Calculated properties

Zn₂SiO₄-III, Al replacing Si (AlSi) by r²SCAN with HSE06 band edges (remark: further charges may be stable) => unpaired-electron count n_unp at a net charge of 0 1, unpaired-electron count n_unp at a net charge of -1 0.00
tetragonal thallium lead neptunium fluoride (Tl₂PbNpF₈) (I4̄m2) by r2SCAN meta-GGA => first-neighbor distance r(Np–F) 2.29 Å, first-neighbor distance r(Pb–F) 2.60 Å, first-neighbor distance r(Tl–F) 2.75 Å
orthorhombic barium magnesium bismuth antimonide (Ba₂MgBiSb) (Cmc2₁), (010)-oriented surface, outermost layer Ba, subsurface Bi by r²SCAN+rVV10 => surface formation energy 0.6 J/m2
CaGa4O7 (C2/c), at 300 K by r2SCAN meta-GGA => phonon thermal conductivity along the a axis 6.1 W/(m·K), b-axis lattice thermal conductivity 6.0 W/(m·K), phonon thermal conductivity parallel to c 9.2 W/(m·K)